P63mc ZnO(0001)A on F-43m BAs(111)B | r2SCAN+rVV10 with HSE06 band edges | valence offset (film less substrate) -2.20 eV | conduction offset (film less substrate) -1.44 eV
Tl2PaF7 (space group C2/c) | r²SCAN | volume 16.6 Å³/atom
YBi(BO3)2 (space group R-3), (10-17) surface | r²SCAN | surface ionization energy 5.76 eV
Pu2Al3Si4 (space group Cmce), (101) face | BEEF-vdW, on RPBE's structures | adsorption energy of H by BEEF-vdW -0.27 eV | adsorption energy of S by BEEF-vdW -2.23 eV | adsorption energy of H less that of S by BEEF-vdW 1.95 eV
Ba2LuUO6 (space group I4/m) | r2SCAN+U shifted to the HSE06 gap | refractive index at 589 nm (across c) 2.04 | refractive index at 589 nm (along c) 2.06
BaSn3 (space group P63/mmc) | r²SCAN | plasma energy (a) 2.7 eV | plasma energy (c) 8.2 eV
Ba6BiP2I3 (space group C2/m) | r2SCAN+rVV10 | mean Bader basin volume (Ba) 30.8 Å³ | mean Bader basin volume (Bi) 58.6 Å³ | mean Bader basin volume (P) 45.9 Å³ | mean Bader basin volume (I) 56.3 Å³
Ca2YIn9 (space group P4/mmm) | r²SCAN (remark: metallic, and in good metals electrons carry most of the heat) | bulk over shear modulus 1.80 | longitudinal sound speed 3.54 km/s | transverse sound speed 2.00 km/s | mean sound speed 2.22 km/s | Debye temperature 226 K | minimum lattice thermal conductivity 0.49 W/(m K)
MoO2, thin film exposing the (111) face, roughly 8 Å in thickness, outermost O sites occupied by Se | PBEsol | work function 4.91 eV
zincblende GaAs (space group F-43m), defect pair of O replacing As and Mg replacing Ga (OAs–MgGa) | r²SCAN (remark: the host may rearrange around O_As(-1)) | binding energy (positive if they attract) (Mg_Ga(-1) + O_As(-1) → Mg_Ga–O_As(-2)) 0.81 eV
Zr2AuAl (space group I4/mmm) | r²SCAN | field gradient Vzz (Zr) 0.91 ×10²¹ V/m² | field gradient's asymmetry (Zr) 0.00 | quadrupole coupling size (Zr) 3.89 MHz | highest NQR line (Zr) 1.17 MHz | field gradient Vzz (Al) -3.23 ×10²¹ V/m² | field gradient's asymmetry (Al) 0.00
L12 UIn3 | r²SCAN | electrons per atom (filled shells, In 5p) 1.8 | band centre from the Fermi level (filled shells, In 5p) -2.93 eV
Rh4Zn (space group I4/m) | r²SCAN | field gradient Vzz (Rh) -1.94 ×10²¹ V/m² | field gradient's asymmetry (Rh) 0.84 | field gradient Vzz (Zn) 0.64 ×10²¹ V/m² | field gradient's asymmetry (Zn) 0.00 | quadrupole coupling size (Zn) 1.88 MHz | highest NQR line (Zn) 0.564 MHz
Ag3TiF8 (space group C222) | HSE06 | computed gap of one spin 4.01 eV
ZrMnAu6 (space group C2/m) | r²SCAN | quadrupole coupling size (Mn) 3.39 MHz | highest NQR line (Mn) 0.917 MHz
amorphous hafnium-oxygen (33.3 at.% Hf and 66.7 at.% O), Se replacing Hf (SeHf), site-averaged | HSE06 (remark: this method failed its lab check; a learned potential made the glass) | transition level above valence band (+2/0) 1.59 eV | transition level below conduction band (+2/0) 4.07 eV
NaHg2AlF8 (space group C2/m) | r2SCAN + SOC | valence spin splitting 0.00 meV | valence spin splitting coefficient α 0.00 eV Å | conduction spin splitting 0.00 meV | conduction spin splitting coefficient α 0.00 eV Å
Ga2Al3BAs6 (space group Cm) | r²SCAN | lattice constant a 20.32 Å | lattice constant b 3.908 Å | lattice constant c 6.801 Å | density 4.433 g/cm³ | mean distance to the nearest neighbour 2.331 Å | β of the conventional cell 109.2 °
BiPaTe4 (space group P2/m) | r2SCAN+rVV10 | electrons per atom (filled shells, Te 5s) 1.8 | band centre from the valence band top (filled shells, Te 5s) -10.10 eV | electrons per atom (filled shells, Te 5p) 4.2 | band centre from the valence band top (filled shells, Te 5p) -1.69 eV
Zr2NiSi2 (space group C2/m), In substituting for Si (4-fold site), 1 in 12 | PBEsol | substitution energy 2.09 eV
Y2NiO4 (space group I4/mmm) | HSE06 | computed band gap 2.71 eV
Pt6Cu5Ge (space group Cmmm) | r²SCAN | electrons per atom (filled shells, Pt 5d) 9.1 | band centre from the Fermi level (filled shells, Pt 5d) -3.27 eV | electrons per atom (filled shells, Cu 3d) 9.7 | band centre from the Fermi level (filled shells, Cu 3d) -2.38 eV | electrons per atom (filled shells, Ge 4s) 1.4 | band centre from the Fermi level (filled shells, Ge 4s) -9.81 eV
Cs2Li2PaS4 (space group C2/m) | r2SCAN+rVV10 | net magnetic moment 0.00 μB/atom
Sm2SCl4 (space group C2/c) | HSE06 (remark: 4f levels left out) | computed least direct gap 4.64 eV